{"compound": "Ni3Fe3Se5S3", "space_group": "Cm", "method": "DFT (r2SCAN)", "unit cell volume (28 atoms) [Å³]": 507.6}
{"compound": "stannite Ag2ZnSiS4", "method": "SevenNet-0 (machine-learned potential)", "unit cell volume (Z = 2) [Å³]": 341.6, "volume per atom [Å³]": 21.35}